{"formula": "Ag1 Mo1 Na1 O4", "sg": "Pnma", "xc": "HSE06", "electronic permittivity": 3.36, "refractive index": 1.83, "birefringence": 0.125, "reflectance below the gap": 0.086, "electronic polarisability [Å³ per formula unit]": 10.7}
{"formula": "CuPtTe4", "sg": "P2/m", "xc": "r2SCAN+rVV10", "energy of formation [eV/atom]": -0.16}
{"formula": "Ge1 In3 Sr4", "sg": "Pmm2", "xc": "r²SCAN", "states at the Fermi level per eV per atom of its element (Sr 4d)": 0.21, "states at the Fermi level per eV per atom of its element (In 5s)": 0.011, "states at the Fermi level per eV per atom of its element (In 5p)": 0.35, "states at the Fermi level per eV per atom of its element (Ge 4s)": 0.001, "states at the Fermi level per eV per atom of its element (Ge 4p)": 0.16}
{"formula": "Co(VO)₂(PO₄)₂·4H₂O", "sg": "P1̄", "xc": "r2SCAN+U", "mean phonon frequency (Co) [cm-1]": 199, "mean phonon frequency (V) [cm-1]": 361, "mean phonon frequency (H) [cm-1]": 1701, "mean phonon frequency (P) [cm-1]": 637, "mean phonon frequency (O) [cm-1]": 477}
{"formula": "delta2-MoN", "case": "N 1s core level, reference: TiN, in space group 225", "xc": "r²SCAN", "binding energy from the Fermi level [eV]": 397.56, "binding energy shift [eV]": 0.39, "initial state part of the shift [eV]": 0.59, "screening part of the shift [eV]": -0.20}
{"formula": "Br8 Mn3 Tl2", "sg": "C2/m", "xc": "r2SCAN+U+rVV10", "electron mass (at 11° from the normal to the bc plane) [m_e]": 3.4, "electron mass (at 11° from c) [m_e]": 5.0, "electron mass (along b) [m_e]": 7.4}
{"formula": "Mg1 Se4 Zn3", "sg": "P3m1", "xc": "LDA+U", "hole mass (harmonic mean over directions) [m_e]": 0.292}
{"formula": "(201)-oriented Fe1 Gd1 Ni4 surface", "sg": "Cmmm", "xc": "r²SCAN", "surface energy [J/m2]": 2.05}